First-principles data

| compound | space group | theory | result |
|---|---|---|---|
| InZn2AgO4 | I-42m | HSE06 | unit cell volume (Z = 2) 223.4 Å³ |
| TiHfS4 | P-3m1 | SCAN+rVV10 | unit cell volume 124.7 Å³; number of formula units Z 1 |
| CdNaCl3 | R-3 | PBEsol | unit cell volume (hexagonal axes, 30 atoms) 732.8 Å³; volume per atom 24.43 Å³ |
| NHCl | P-1 | r2SCAN+rVV10 | unit cell volume (12 atoms) 196.9 Å³ |
| Ga4AsSb3 | Fmm2 | PBE | unit cell volume 907.4 Å³; number of formula units Z 4; volume per atom 28.36 Å³ |
| SrSeO3 | Pnma | r2SCAN+rVV10 | unit cell volume (20 atoms) 304.8 Å³; volume per atom 15.24 Å³ |
| SnGeSi4 | P3m1 | HSE06 | unit cell volume (12 atoms) 273.0 Å³ |
| SnAlLa14 | P4/mmm | r²SCAN | unit cell volume (16 atoms) 552.5 Å³; volume per atom 34.53 Å³ |
| Au4N3Br3 | C2 | PET-MAD-S 1.6 (machine-learned potential) | unit cell volume (20 atoms) 408.9 Å³ |
| BeCu2SiTe4 | I-42m | HSEsol | unit cell volume 391.5 Å³; number of atoms in the cell 16 |
| In2PAs | Pmc2_1 | r²SCAN | unit cell volume 216.6 Å³; number of formula units Z 2; volume per atom 27.07 Å³ |
| Ir2B | P4_2/mnm | HSE06 | unit cell volume (6 atoms) 74.04 Å³ |
| chalcopyrite Ga2AsP | - | HSE06+D3 | unit cell volume 333.3 Å³; number of formula units Z 4 |
| Ni7PdFe4 | Cmmm | EAM (force field) | unit cell volume (Z = 2) 276.5 Å³; volume per atom 11.52 Å³ |
| ScPdSrSe3 | Cmcm | r²SCAN | unit cell volume 554.4 Å³; number of formula units Z 4 |
| 4H-Si | P63/mmc | MEAM (force field) | unit cell volume 160.7 Å³; number of atoms in the cell 8 |
| La2Rh4PdBi3 | P-4m2 | MACE-MPA-0 (machine-learned potential) | unit cell volume 224.6 Å³; number of formula units Z 1 |
| SnTi2 | P6_3/mmc | r²SCAN | unit cell volume 108.9 Å³; number of atoms in the cell 6 |
| U2K2O7 | P2_1/c | r²SCAN | unit cell volume 368.7 Å³; number of formula units Z 2 |
| Hf2SiN | Immm | r²SCAN | unit cell volume (8 atoms) 121.4 Å³ |
| RbAlPH | P63mc | PET-OMAD-S (machine-learned potential) | unit cell volume 170.0 Å³; number of atoms in the cell 8 |
| Ga2SiO5 | Pnnm | r²SCAN | unit cell volume 372.2 Å³; number of atoms in the cell 32 |
| VAgF6 | R-3 | r²SCAN | unit cell volume (hexagonal axes) 328.3 Å³; number of formula units Z 3 |
| Ir2Nb3Ti3 | Pmm2 | PBEsol | unit cell volume 127.5 Å³; number of atoms in the cell 8 |